[r2SCAN+rVV10] XeBr₂ (space group Cmmm): conventional cell volume = 264.7 Å³, number of atoms in the cell = 6
[rev-vdW-DF2] 3R-TaSe₂: conventional cell volume (hexagonal axes, 9 atoms) = 198.0 Å³
[PBEsol] CuZnGaSe₃ (space group Cc): conventional cell volume = 524.4 Å³, number of formula units Z = 4
[r2SCAN] HfTi2Si3 (space group C2): conventional cell volume = 372.9 Å³, number of formula units Z = 4
[TPSS] ordered PdIn₀.₅Al₀.₅ (space group P4/mmm): conventional cell volume = 63.63 Å³, number of atoms in the cell = 4
[PBEsol] CoCu₃Ti₃Al (space group C222): conventional cell volume = 214.2 Å³, number of formula units Z = 2, volume per atom = 13.39 Å³
[MACE-MPA-0 (machine-learned potential)] Ir2PtNi (space group P4/mmm): conventional cell volume = 55.81 Å³, number of atoms in the cell = 4
[vdW-DF-C09] SnGeO2 (space group I4mm): conventional cell volume = 509.9 Å³, number of formula units Z = 8
[BEEF-vdW] HfTi2C (space group Cmmm): conventional cell volume (Z = 2) = 125.2 Å³
[LDA] CuInPI (space group R3m): conventional cell volume (hexagonal axes) = 304.4 Å³, number of atoms in the cell = 12
[PBE] Cs2TlBiBr6 (space group Fm-3m): conventional cell volume = 1770 Å³, number of atoms in the cell = 40
[r2SCAN+U] LiFeO2 (space group C2/c): conventional cell volume (32 atoms) = 288.0 Å³, volume per atom = 9.000 Å³
[r2SCAN+rVV10] LuHfIrPtSb₂ (space group R3m): conventional cell volume (hexagonal axes) = 387.5 Å³, number of atoms in the cell = 18
[r2SCAN] La₇Ir₃ (space group P6₃mc): conventional cell volume (Z = 2) = 591.0 Å³, volume per atom = 29.55 Å³
[r2SCAN] Ca4Al3Sn (space group Pmm2): conventional cell volume = 232.5 Å³, number of formula units Z = 1
[r2SCAN] Sr₆Rh₂Ag (space group P3̄1m): conventional cell volume (9 atoms) = 350.2 Å³